First-principles data

compound	space group	experiment	functional	result
Mn3Sn5Br16	Cm	-	r2SCAN+U+rVV10	magnetic polarization J 0.075 T
V2IrAl	F-43m	-	r²SCAN	magnetic polarization J 0.42 T; spin polarisation at the Fermi level -94 %
AmFe₂LaO₆	Pmn2₁, orthorhombic	-	r2SCAN+U	magnetic polarization J 0.58 T
Zr6Fe2Ga	Immm	-	r²SCAN	magnetic polarization J 0.027 T; spin polarisation at the Fermi level 22 %
C7H10CuO10	P-1	-	r2SCAN+rVV10	magnetic polarization J 0.048 T
CaFeF6	P-1	-	r2SCAN+U	magnetic polarization J 0.42 T
TiInTl₂Br₆	P1̄, triclinic	-	r2SCAN+U+rVV10	magnetic polarization J 0.036 T
NbTi₃	I4/mmm, tetragonal	-	r²SCAN	magnetic polarization J 0.16 T; spin polarisation at the Fermi level 32 %
Fr3ZnF6	Fm-3m	-	r²SCAN	magnetic polarization J 0.054 T; spin polarisation at the Fermi level -100 %
Zn₂Sr₂BaSi₂	R3̄m, rhombohedral	-	r2SCAN+rVV10	magnetic polarization J 0.015 T; spin polarisation at the Fermi level -11 %
GaRhNiSc	F4̄3m, cubic	-	r²SCAN	magnetic polarization J 0.13 T; spin polarisation at the Fermi level -15 %
CoFe₃	P4/nmm, tetragonal	CoFe3 (phase not stated): saturation magnetisation 2.504 T (298 K)	r²SCAN	magnetic polarization J 2.50 T; spin polarisation at the Fermi level -41 %
NpY₃Cs₄Se₈	R3̄m, rhombohedral	-	r2SCAN+rVV10	magnetic polarization J 0.090 T
CaTiRuO6	P-3	-	r²SCAN	magnetic polarization J 0.21 T; spin polarisation at the Fermi level 100 %
AmZr7O16	P1	-	r²SCAN	magnetic polarization J 0.20 T
Cs3La2CeSe6	C2/m	-	r2SCAN+rVV10	magnetic polarization J 0.027 T
Ba2Sr	Cm	-	r²SCAN	magnetic polarization J 0.005 T; spin polarisation at the Fermi level -17 %
BaAg2CuF8	I-4	-	r²SCAN	magnetic polarization J 0.065 T; spin polarisation at the Fermi level 45 %
Ru₃CoMn₄	P4/mmm, tetragonal	-	r²SCAN	magnetic polarization J 1.52 T; spin polarisation at the Fermi level 69 %
PuMgO₄	P2₁/c, monoclinic	-	r2SCAN+U	magnetic polarization J 0.30 T
SnPt₆Pd₁₂	R3̄, rhombohedral	-	r²SCAN	magnetic polarization J 0.15 T; spin polarisation at the Fermi level -20 %
Be₂K₂F₇	C2/m, monoclinic	-	r²SCAN	magnetic polarization J 0.078 T; spin polarisation at the Fermi level -100 %
Sn₂PtRhBa	P4/nmm, tetragonal	-	r²SCAN	magnetic polarization J 0.011 T; spin polarisation at the Fermi level 15 %
RuCoCrGe	F4̄3m, cubic	-	r²SCAN	magnetic polarization J 0.70 T; spin polarisation at the Fermi level 89 %